Computed values

1. NaLi3N4H8 (I-4, No. 82): DFT (r2SCAN) (remark: signs depend on the cell's orientation) piezoelectric stress coefficient (e14) -0.19 C/m², piezoelectric stress coefficient (e15) -0.12 C/m², piezoelectric stress coefficient (e31) -0.02 C/m², piezoelectric stress coefficient (e36) 0.03 C/m²